Calculated properties

At the EAM (force field) level, Ni<sub>2</sub>AgCuAl<sub>4</sub> intermetallic (space group Pmm2) shows a unit-cell volume of 119.3 Å³, a number of formula units Z of 1 and a volume per atom of 14.91 Å³. According to r²SCAN+rVV10, Ga<sub>4</sub>SbP<sub>3</sub> (space group Amm2) has a unit cell volume of 352.8 Å³, a number of formula units Z of 2 and a volume per atom of 22.05 Å³. According to r²SCANh, α-lithium aluminium oxide has a volume of the unit cell (hexagonal axes) of 95.04 Å³ and a number of formula units Z of 3. According to r2SCAN, TiGaGe (titanium gallium germanide) (space group Cmcm) has a unit cell volume (12 atoms) of 189.8 Å³. At the r2SCAN level, Ta<sub>2</sub>Bi<sub>4</sub>PbO<sub>11</sub>Te (space group P2/c) shows a unit cell volume of 593.9 Å³ and a number of atoms in the cell of 38. At the r2SCAN level, CdMnRhO<sub>4</sub> (cadmium manganese rhodium oxide) (space group Imma) shows a unit-cell volume of 333.5 Å³, a number of formula units Z of 4 and a volume per atom of 11.91 Å³. According to CHGNet 0.3.0 (machine-learned potential), NbMnP (niobium manganese phosphide) (space group Pnma) has a conventional cell volume (12 atoms) of 158.0 Å³. At the rVV10 level, AlBN<sub>2</sub> (space group Pmma) shows a unit cell volume (Z = 2) of 96.50 Å³ and a volume per atom of 12.06 Å³.